formula  space group  functional  unit cell volume [Å³]  number of atoms in the cell  volume per atom [Å³]
monoclinic ZnPS3  C2/m  r2SCAN+rVV10+SOC  395.7  20  19.78